Simulation summary

Pb4TeBr6 (space group Cm) was studied in r2SCAN+rVV10, where its net magnetic moment equals 0.00 μB/formula unit.
Sn3GeTe4 (space group R3m) was studied in r2SCAN+rVV10, where its net magnetic moment equals 0.00 μB/formula unit.
orthorhombic PdS2 (space group Pbca) was studied in r2SCAN+rVV10, where its net magnetic moment equals 0.00 μB/formula unit.
Sc2SiTe5 (space group P2/m) was studied in r2SCAN+rVV10, where its net magnetic moment equals 0.00 μB/formula unit.
Within r2SCAN, triclinic copper tungstate is found to have a net magnetic moment of 0.00 μB/formula unit.
Cs2Cd6O7 (space group P4_2/mnm) was studied in r2SCAN, where its net magnetic moment equals 0.00 μB/formula unit.
La2Ni2Se (space group P63/mmc) was studied in r2SCAN (remark: the magnetic order is undecided), where its net magnetic moment equals 0.39 μB/formula unit.
CaNi5 (space group P6/mmm) was studied in r2SCAN, where its net magnetic moment equals 2.59 μB/formula unit.
Within PBEsol, Fe4CoAl2 (space group R-3m) is found to have a net magnetic moment of 7.54 μB/formula unit.
ThZrI4 (space group P21/m) was studied in r2SCAN+rVV10, where its net magnetic moment equals 0.00 μB/formula unit.
Within r2SCAN, Nb5AlSn3 (space group Imm2) is found to have a net magnetic moment of 0.00 μB/formula unit.
Within HSE06, samarium oxybromide (SmOBr) (space group P4/nmm) (remark: other calculations of this phase find no net moment) is found to have a net magnetic moment of 5.00 μB/formula unit.
Within r2SCAN+rVV10, RbCuScBr6 (space group P1) is found to have a net magnetic moment of 0.00 μB/formula unit.
Within r2SCAN+U, Li4Ni3V3Sb2O16 (space group Cm) (remark: the magnetic order is undecided) is found to have a net magnetic moment of 1.00 μB/formula unit.
Na3SF (space group Pnma) was studied in r2SCAN, where its net magnetic moment equals 0.00 μB/formula unit.
Within r2SCAN, Th3Co2Ga4Ge3 (space group Cmmm) (remark: the magnetic order is undecided) is found to have a net magnetic moment of 0.39 μB/formula unit.